First-principles data

Sn4Pt4La3 (space group Immm) was studied in DFT (r2SCAN), where its mean imaginary part of the interband dielectric function from 800 to 2500 nm equals 30.

Within DFT (r2SCAN), Y2IrPt3Ge4 (space group P-4m2) is found to have a mean imaginary part of the interband dielectric function from 800 to 2500 nm of 23.

SnPd15Mg4 (space group P4/mmm) was studied in DFT (r2SCAN), where its mean imaginary part of the interband dielectric function from 800 to 2500 nm equals 44.

Within DFT (r2SCAN), InAu4Pd (space group C2/m) is found to have a mean imaginary part of the interband dielectric function from 800 to 2500 nm of 29.

Zn2Rh3Np (space group P-3m1) was studied in DFT (r2SCAN), where its mean imaginary part of the interband dielectric function from 800 to 2500 nm equals 35.

Within DFT (r2SCAN), Pd4Co2As3 (space group Amm2) is found to have a mean imaginary part of the interband dielectric function from 800 to 2500 nm of 35.

Within DFT (r2SCAN), Zn3Ru (space group I4/mmm) is found to have a mean imaginary part of the interband dielectric function from 800 to 2500 nm of 18.

Within r²SCAN+rVV10, Pd2NbSe3 (space group P21/m) is found to have a mean imaginary part of the interband dielectric function from 800 to 2500 nm of 12.